Simulation summary

Formula; Space group; Theory; Remark; Energy of mixing from Sc3AsSe2 and Sc3AsS2 in the Immm structure [meV/atom]
Sc3AsSeS; #44; r²SCAN+rVV10; doubtful: it includes the strain energy of another functional's geometry; 4.639